Cl4 Cu1 Sc1 (#82)
functional: vdW-DF3-opt2
cell volume (12 atoms): 296.0 Å³
volume per atom: 24.67 Å³

Ba2ScNbS6 (Fm-3m)
functional: GGA-PBE
cell volume (40 atoms): 978.3 Å³

Cu3GeO5 (P-1)
functional: r²SCAN
cell volume (72 atoms): 735.1 Å³

Au2 Cs1 Rb1 Se4 Te2 (#5)
functional: r²SCAN
cell volume: 685.1 Å³
number of atoms in the cell: 20

rock-salt CoN
functional: MACE-MPA-0 (machine-learned potential)
cell volume: 65.79 Å³
number of atoms in the cell: 8

S5 Sn1 Sr4 (#166)
functional: HSE
cell volume (hexagonal axes): 811.6 Å³
number of atoms in the cell: 30

Cd1 Mg2 Se5 Zn2 (#44)
functional: r²SCAN+rVV10
cell volume: 499.4 Å³
number of formula units Z: 2
volume per atom: 24.97 Å³

F6 Li1 Ru1 (#149)
functional: GAM
cell volume (Z = 1): 101.8 Å³
volume per atom: 12.72 Å³

rhombohedral LaAlO3
functional: PBEsol+D3(BJ)
cell volume (hexagonal axes): 318.1 Å³
number of formula units Z: 6
volume per atom: 10.60 Å³

ScSb3Se3Te3 (R3m)
functional: PET-OMat-S+D3(BJ) (machine-learned potential)
cell volume (hexagonal axes): 845.8 Å³
number of atoms in the cell: 30
volume per atom: 28.19 Å³

CsCl-type AlFe
functional: GGA-PBEsol
cell volume (Z = 1): 23.28 Å³
volume per atom: 11.64 Å³

Ba3 In4 P4 Sr1 (#107)
functional: HSE
cell volume: 776.3 Å³
number of formula units Z: 2

Co3C2 (P4/mbm)
functional: r²SCAN
cell volume: 85.70 Å³
number of formula units Z: 2

Co4 Fe1 Ru3 (#229)
functional: r²SCAN
cell volume (Z = 2): 204.0 Å³

Nb3 Sn2 Ta3 (#25)
functional: PET-MAD-S 1.6 (machine-learned potential)
cell volume (8 atoms): 149.0 Å³

Br1 Pr1 Rb2 Te2 (#164)
functional: r²SCAN+rVV10
cell volume: 237.7 Å³
number of formula units Z: 1

Cu1 Eu1 Ga2 Zn1 (#24)
functional: PET-OMat-S (machine-learned potential)
cell volume: 765.6 Å³
number of atoms in the cell: 40

B4 Mn1 (#71)
functional: SevenNet-l3i5 (machine-learned potential)
cell volume (10 atoms): 73.62 Å³

As2 Mg1 Si1 (#33)
functional: PET-OMAD-S (machine-learned potential)
cell volume (Z = 4): 375.6 Å³

ZrNbMo2Ge2 (P4mm)
functional: PET-OMAD-S (machine-learned potential)
cell volume (Z = 1): 99.70 Å³
volume per atom: 16.62 Å³

La4 Pt1 S2 Se1 (#65)
functional: GGA-PBEsol
cell volume (16 atoms): 415.5 Å³

Ge1 Ru6 Sn2 Zr3 (#71)
functional: PET-OMat-S (machine-learned potential)
cell volume: 394.9 Å³
number of atoms in the cell: 24

K1 Ni1 Te3 U1 (#63)
functional: r²SCAN+rVV10
cell volume: 740.6 Å³
number of formula units Z: 4

Cr3AlC2 (P63/mmc)
functional: r²SCAN
cell volume (Z = 2): 130.6 Å³